crystal, space group, functional, remark, result
Ag4Co, "Ibam, No. 72", HSE12, another spin order may be lower, total spin moment per formula unit 2.20 μB
NbO-type MoN, -, r²SCAN, -, total magnetic moment per formula unit 0.00 μB
Heusler VCo2Sn, -, PW91, -, total spin moment 2.96 μB per formula unit
LaCoZn3, "Pm-3m, No. 221", GGA-PBEsol, -, net magnetic moment 0.11 μB per formula unit
MgRuSb, P4/nmm, r²SCAN, -, magnetic moment 0.00 μB per formula unit
Co2Cu, P-3m1, GGA-PBEsol, other calculations of this phase find no net moment, total spin moment 3.15 μB/formula unit
BaCuF4, "I4/mcm, No. 140", r2SCAN+U, the magnetic order is undecided, net moment 0.00 μB per formula unit
FeCu7, "Fm-3m, No. 225", GGA-PBEsol, not the ground state, magnetic moment per formula unit 2.46 μB
kamiokite (Fe2Mo3O8), -, PBE+U, in its own antiferromagnetic order, net magnetic moment 0.00 μB/formula unit
Mn8CoNiPt6, Cmmm, r²SCAN, -, total magnetic moment 0.63 μB/formula unit
Y8Sc23RuO48, "P2, No. 3", r²SCAN, the magnetic order is undecided, total spin moment per formula unit 1.00 μB
Sr2Ru3O10, P-1, r²SCAN, -, net moment per formula unit 0.00 μB
CaMgC3, "P2_1/m, No. 11", r2SCAN+rVV10, -, magnetic moment per formula unit 0.00 μB
MnPd4Zn, C2/m, r²SCAN, -, net magnetic moment per formula unit 0.00 μB
Li3Sr2NbN4, "C2/c, No. 15", r²SCAN, -, magnetic moment 0.00 μB/formula unit
CuMnBr3, "P2_1/m, No. 11", r2SCAN+U+rVV10, -, total magnetic moment 0.00 μB/formula unit
VS4, "C2/c, No. 15", r2SCAN+rVV10, -, total magnetic moment 0.00 μB/formula unit
U16O31, "I-43m, No. 217", r2SCAN+U, the magnetic order is undecided, magnetic moment 34.00 μB per formula unit
K2CuVS4, Fddd, r²SCAN, -, net magnetic moment 0.00 μB/formula unit
B16SbAs8P7, "I-4, No. 82", r2SCANh, -, total magnetic moment 0.00 μB per formula unit
rock-salt CoO, "Fm-3m, No. 225", r2SCANh, -, magnetic moment 0.00 μB/formula unit
CaCuSb, P63/mmc, rev-vdW-DF2, -, net moment 0.00 μB per formula unit
BaRh2Ge2, "P2_1/c, No. 14", r²SCAN, -, magnetic moment per formula unit 0.00 μB
Ni3TeO6, R3, MS2, -, magnetic moment 2.0 μB/formula unit
Sr2Zn3Sn6, "Cmcm, No. 63", HSEsol, -, net magnetic moment 0.00 μB per formula unit
KFeHf2O6, Amm2, r2SCAN+rVV10, not the ground state, total spin moment 5.0 μB per formula unit
K2CuNbS4, "Fddd, No. 70", r2SCAN+rVV10, -, total spin moment 0.00 μB per formula unit
GdTi16Ge15O48, P1, r2SCAN+U+rVV10, the magnetic order is undecided, total spin moment 6.00 μB per formula unit
CaCoSn2O6, "C2/c, No. 15", PBE+U, another spin order may be lower, total spin moment 3.0 μB/formula unit
RbV3Sb5, "P6/mmm, No. 191", GGA-PBEsol, -, magnetic moment per formula unit 0.00 μB
Cu6SnO8, "Fm-3m, No. 225", r2SCAN+U, -, total magnetic moment per formula unit 0.00 μB
RbNiMo2O8, "P-3m1, No. 164", PBE+U, another spin order may be lower, total spin moment 1.00 μB/formula unit